TaW<sub>3</sub> (Pm-3n); LDA; cell volume V 129.1 Å³; number of atoms in the cell 8; volume per atom 16.14 Å³
BaCa<sub>3</sub>O<sub>4</sub> (Cmmm); r2SCAN; unit cell volume 252.0 Å³; number of formula units Z 2
LaPt<sub>2</sub>Sr<sub>7</sub> (C2/m); r2SCAN; unit cell volume (40 atoms) 1842 Å³
BaO<sub>6</sub>Pd<sub>2</sub>Ra (P3m1); HSE06; volume of the unit cell 154.9 Å³; number of formula units Z 1
zirconium silicate (I4<sub>1</sub>/amd); r2SCAN0; unit cell volume (24 atoms) 258.2 Å³; volume per atom 10.76 Å³
phosphonitrilic chloride (Cmc2<sub>1</sub>); r2SCAN+D3(BJ); conventional cell volume 360.5 Å³; number of atoms in the cell 16
Ga2Al6N6AsP (Cm); r2SCAN; volume of the conventional unit cell 413.5 Å³; number of atoms in the cell 32; volume per atom 12.92 Å³
BaSrRu4P4 (Cmmm); r2SCAN+SOC; cell volume 385.1 Å³; number of atoms in the cell 20
BaIO<sub>6</sub>Tl (P312); HSE06; volume of the unit cell 149.5 Å³; number of formula units Z 1; volume per atom 16.61 Å³
spinel CdSe<sub>4</sub>Y<sub>2</sub> (Fd-3m); PBEsol; cell volume (56 atoms) 1570 Å³
CdF<sub>32</sub>Ge<sub>15</sub> (P1); r2SCAN+D4; volume of the unit cell 761.3 Å³; number of atoms in the cell 48; volume per atom 15.86 Å³
C<sub>30</sub>H<sub>12</sub>O<sub>4</sub> (P-1); r2SCAN+rVV10; volume of the unit cell (92 atoms) 860.6 Å³
silicon diselenide (C2/c); HSE06+D3; conventional cell volume (12 atoms) 358.7 Å³
Bi<sub>2</sub>ClInSe<sub>2</sub>Te<sub>2</sub> (Cm); PBEsol; volume of the conventional unit cell (16 atoms) 454.9 Å³
Nb<sub>2</sub>O<sub>8</sub>Rb<sub>3</sub>Y (P-3m1); r2SCAN; unit cell volume 262.1 Å³; number of formula units Z 1
CuGeSbTe (R3m); HSE06; cell volume V (hexagonal axes) 328.0 Å³; number of atoms in the cell 12